crystal, space group, system, functional, remark, result
FeNiTi2, Fm-3m, -, r²SCAN, -, V/N 13.3 A^3/atom
GeSi6Sn, P-42m, ε_biax = +2.4% in the (001) plane, TASK, -, calculated lowest direct band-gap energy E_dir 0.590 eV
CaF8Li2Lu, I-4, -, r²SCAN, -, ρλ product along the least favorable axis 75.6 ×10⁻¹⁶ Ω m²; spin polarisation of the current -100 %
amorphous Y2Zn2O5/4H-SiC insulator-semiconductor interface, -, -, dielectric-dependent PBE0, a learned potential made the glass, calculated Eg of the dielectric 4.54 eV